Calculations on Pb2Ge3 (R-3m) with PET-MAD-S 1.6 (machine-learned potential) (remark: doubtful: it relaxed to a cell whose proportions differ from the given one's by over 8%) yield a V/N of 29.8 Å3/atom.